| crystal | symmetry | theory | colour CIELAB (L*) | colour CIELAB (a*) | colour CIELAB (b*) | colour CIELAB (C*) |
|---|---|---|---|---|---|---|
| Y2Pt9Sn | #123 | r2SCAN | 80 | 1 | -4 | 5 |
| ScAlB4 | #65 | r2SCAN | 74 | 3 | 2 | 4 |